{"compound": "YSCl", "space_group": "Pmmn", "method": "the Bethe-Salpeter equation (on r2SCAN's bands)", "lowest singlet exciton binding energy from the Bethe–Salpeter equation [eV]": 0.359, "ΔE_ST [meV]": 114.5}